At the r2SCAN+rVV10 level, YCoB (space group #129) shows an exfoliation energy of 121.2 meV/Å², an exfoliation energy of 250 meV/atom, a layer states at Fermi level of 0.34 per eV per atom, a layer work function of 3.46 eV and a layer net moment of 0.73 μB per formula unit. According to DFT (r2SCAN), HfNi$_{9}$Zn$_{2}$ (space group #123) has an elastic constant (C11) of 265 GPa, an elastic constant (C12) of 153 GPa, an elastic constant (C13) of 167 GPa, an elastic constant (C33) of 246 GPa, an elastic constant (C44) of 128 GPa and an elastic constant (C66) of 115 GPa. According to DFT (r2SCAN), Tl2Pd5Se6 (space group P42/mnm) (temperature: 300) (remark: without scattering by electrons; metallic, and in good metals electrons carry most of the heat; the lattice part leaves out scattering by electrons, so may be too high) has a lattice thermal conductivity in its best direction at 300 K by the Boltzmann equation in r2SCAN of 1.13 W/(m K), a mean lattice thermal conductivity with one isotope of each element at 300 K by the Boltzmann equation in r2SCAN of 1.13 W/(m K), a lattice thermal conductivity along a at 300 K by the Boltzmann equation in r2SCAN of 1.13 W/(m K), a lattice thermal conductivity along b at 300 K by the Boltzmann equation in r2SCAN of 1.13 W/(m K) and a lattice thermal conductivity along c at 300 K by the Boltzmann equation in r2SCAN of 1.10 W/(m K). According to DFT (r2SCAN), CsLu(SeO$_{4}$)$_{2}$ (space group #147) has an electron mass (in the ab plane) of 0.58 m_e and an electron mass (along c) of 0.73 m_e.